Computed values

crystal  space group  theory  remark  result
FeSi (iron monosilicide)  C2/m  r²SCAN  -  magnetic moment 1.5 μB per formula unit
GdCuOSe  P4/nmm  HSE  other calculations of this phase find no net moment  total magnetization per formula unit 7.0 μB
Co3O4  Fd-3m  r2SCAN+U  in its own antiferromagnetic order  net moment per formula unit 0.00 μB
CrPd5As  P4/mmm  r²SCAN  -  total magnetic moment 0.00 μB per formula unit
Ac-Cu-Zn compound AcCu3Zn2  P6/mmm  r²SCAN  -  magnetic moment 0.00 μB/formula unit
barium zirconium aluminum telluride Ba2Zr2Al7Te  P-3m1  r²SCAN  -  magnetic moment 0.00 μB/formula unit
LiNiSn2  Fm-3m  r2SCAN+rVV10  -  total spin moment 0.00 μB per formula unit
Ti-Sn compound Ti3Sn  Cmcm  r²SCAN  -  net moment per formula unit 0.00 μB